Calculated properties

InGa2CrS6 in C2/c
functional: r2SCAN meta-GGA
rms displacement along one axis at 0 K (In): 0.041 Å
rms displacement along one axis at 0 K (Ga): 0.043 Å
rms displacement along one axis at 0 K (Cr): 0.042 Å
rms displacement along one axis at 0 K (S): 0.053 Å

orthorhombic WRh2Pd in No. 59
functional: r2SCAN meta-GGA
mean Bader charge (W): 1.11 e
mean Bader charge (Rh): -0.37 e
mean Bader charge (Pd): -0.37 e

Cmm2 V2MoO8(100) on Cmcm BaZnOS(010)
functional: r2SCAN+rVV10
work of separation: 1.10 J/m²
shortest distance across: 1.62 Å

orthorhombic CaSn2O4 in No. 74, Na at the Ca position, 12.5% Na
functional: DFT (PBEsol)
theoretical widest gap near the Fermi level: 1.242 eV
theoretical gap between filled and empty levels: 0.000 eV

tetragonal Mg3Pt4Ga in No. 139
functional: r2SCAN meta-GGA
resistivity times mean free path along worst axis: 17.0 ×10⁻¹⁶ Ω m²

wurtzite ZnO in P63mc, Ag on Zn's site
functional: r2SCAN meta-GGA
transition level above valence band (+1/0): -0.09 eV
transition level above valence band (0/-1): 0.49 eV
expt.: ZnO (P63mc): defect level above the valence band 200 meV (for Ag, acceptor, on Zn site)

tetragonal CaMg2 in No. 139
functional: r2SCAN meta-GGA
mean Bader basin volume (Ca): 18.1 Å³
mean Bader basin volume (Mg): 33.2 Å³

triclinic C26H36MnN2O14 in No. 2
functional: r2SCAN+rVV10
formation energy: -0.5 eV/atom

trigonal Mg3Mn3Se4Te2 in No. 156, +3% biaxial strain in the (0001) plane
functional: HSE06 hybrid DFT
remark: not the ground state
magnetic moment: 1.2 μB/atom

P6/mmm MgB2(10-11) on C2/m SrBi2O4(100)
functional: r2SCAN+rVV10
shortest distance across: 1.40 Å
interface dipole: 1.40 eV

cubic cadmium oxide in No. 221
functional: r2SCAN meta-GGA
permittivity at 633 nm (ε1): 6.9
permittivity at 633 nm (ε2): 3.3

trigonal Sr9In3N2 in No. 164
functional: r2SCAN meta-GGA
nearest neighbours (Sr–N): 2.49 Å
nearest neighbours (Sr–In): 3.77 Å

LiScVCl6 in P-31c
functional: r2SCAN + SOC
orbital moments (spins along c, V): -0.024 μB
orbital moments (spins along [1 −1 0], V): -0.023 μB

monoclinic Ba2TiS4 in No. 11, F at the S position, site 4f at -0.01 0.01 0.72
functional: r2SCAN+rVV10 with HSE06 band edges
remark: further charges may be stable
unpaired electrons (charge +1): 0.00
unpaired electrons (charge 0): 1

monoclinic NiCoP2S6 in No. 5
functional: r2SCAN+rVV10
hole mass (along b): 1.5 m_e
hole mass (at 17° from the normal to the bc plane): 3.6 m_e
hole mass (at 17° from c): 8.2 m_e

La2Pd3CuGa4 in P-4m2
functional: r2SCAN meta-GGA
elastic constant (C11): 152 GPa
elastic constant (C12): 67.5 GPa
elastic constant (C13): 92.7 GPa
elastic constant (C33): 129 GPa
elastic constant (C44): 15.9 GPa
elastic constant (C66): 0.4 GPa